Computed values

According to r2SCAN+rVV10, BaYbPBr [R3m] has a permittivity at 633 nm (ε1) of 6.6 and a permittivity at 633 nm (ε2) of 2.1. According to r²SCAN, V2MnRu [Fm-3m] has a permittivity at 633 nm (ε1) of 0.68 and a permittivity at 633 nm (ε2) of 29. According to r²SCAN, Mg3Rh4Zn [R-3m] has a permittivity at 633 nm (ε1) of -4.3 and a permittivity at 633 nm (ε2) of 9.7. According to r²SCAN, Pd4GaBi5 [C2/m] has a permittivity at 633 nm (ε1) of -7.9 and a permittivity at 633 nm (ε2) of 24. According to r2SCAN+rVV10, Sr2RhSb2 [C2/m] has a permittivity at 633 nm (ε1) of 3.6 and a permittivity at 633 nm (ε2) of 8.9. According to r²SCAN, Zr4Rh3Ge [Pm] has a permittivity at 633 nm (ε1) of 2.2 and a permittivity at 633 nm (ε2) of 24. According to r²SCAN, Pd2PtIn [Pmmn] has a permittivity at 633 nm (ε1) of -7.8 and a permittivity at 633 nm (ε2) of 18. According to r²SCAN, TiNb2Ir9 [P4/mmm] has a permittivity at 633 nm (ε1) of 24 and a permittivity at 633 nm (ε2) of 42. At the r²SCAN level, Pd8Al2Ge [C2/m] shows a permittivity at 633 nm (ε1) of -5.3 and a permittivity at 633 nm (ε2) of 17. According to r2SCAN+rVV10, ZrSnSe4 [Pmn21] has a permittivity at 633 nm (ε1) of 7.2 and a permittivity at 633 nm (ε2) of 7.8. At the r²SCAN level, Ti4Nb3Bi [P4/mmm] shows a permittivity at 633 nm (ε1) of -1.5 and a permittivity at 633 nm (ε2) of 23. At the r²SCAN level, CoNi7 [P-6m2] shows a permittivity at 633 nm (ε1) of -18 and a permittivity at 633 nm (ε2) of 25. At the r²SCAN level, Zr2TaAg [Pmmm] shows a permittivity at 633 nm (ε1) of -3.7 and a permittivity at 633 nm (ε2) of 25. At the r²SCAN level, Ho3Pd2Ga9 [Immm] shows a permittivity at 633 nm (ε1) of 0.69 and a permittivity at 633 nm (ε2) of 36. At the r2SCAN+rVV10 level, Mg2In2Bi [P4/mbm] shows a permittivity at 633 nm (ε1) of -30 and a permittivity at 633 nm (ε2) of 15. According to r²SCAN, Y6SbP3S2 [C2/m] has a permittivity at 633 nm (ε1) of 5.6 and a permittivity at 633 nm (ε2) of 4.4. According to r²SCAN, LaSc2Se4 [Cmcm] has a permittivity at 633 nm (ε1) of 6.2 and a permittivity at 633 nm (ε2) of 0.77. At the r2SCAN+rVV10 level, Ba2PdP [P21/m] shows a permittivity at 633 nm (ε1) of 7.1 and a permittivity at 633 nm (ε2) of 12. According to r²SCAN, La2PtSi [Amm2] has a permittivity at 633 nm (ε1) of -0.49 and a permittivity at 633 nm (ε2) of 18. According to r²SCAN, Ta2NbMoB4 [Amm2] has a permittivity at 633 nm (ε1) of -1.3 and a permittivity at 633 nm (ε2) of 23. According to r²SCAN, LaYbZn2 [Fm-3m] has a permittivity at 633 nm (ε1) of -1.7 and a permittivity at 633 nm (ε2) of 19. At the r2SCAN+rVV10 level, NiPo2 [P-3m1] shows a permittivity at 633 nm (ε1) of -16 and a permittivity at 633 nm (ε2) of 21. At the r²SCAN level, CoRhSb2 [P-3m1] shows a permittivity at 633 nm (ε1) of -2.9 and a permittivity at 633 nm (ε2) of 15. According to r²SCAN, CaRhCu4 [F-43m] has a permittivity at 633 nm (ε1) of -9.7 and a permittivity at 633 nm (ε2) of 20. At the r²SCAN level, ScPd5P [P4/mmm] shows a permittivity at 633 nm (ε1) of 2.7 and a permittivity at 633 nm (ε2) of 33. According to r²SCAN, Ca8N [Fm-3m] has a permittivity at 633 nm (ε1) of -6.4 and a permittivity at 633 nm (ε2) of 4.8. According to r²SCAN, BaCaMg2Au4 [R-3m] has a permittivity at 633 nm (ε1) of -7.5 and a permittivity at 633 nm (ε2) of 10. At the r²SCAN level, InGa3Bi [C2/m] shows a permittivity at 633 nm (ε1) of -34 and a permittivity at 633 nm (ε2) of 27. According to r²SCAN, Ca2MgAg3 [P-3m1] has a permittivity at 633 nm (ε1) of -15 and a permittivity at 633 nm (ε2) of 5.3. According to r²SCAN, Co7Pt [Fm-3m] has a permittivity at 633 nm (ε1) of -8.6 and a permittivity at 633 nm (ε2) of 20. According to r²SCAN, Mg2Pd3Cu3 [Pmmm] has a permittivity at 633 nm (ε1) of -9.5 and a permittivity at 633 nm (ε2) of 18. At the r²SCAN level, CoPtZn2 [Fm-3m] shows a permittivity at 633 nm (ε1) of -14 and a permittivity at 633 nm (ε2) of 17.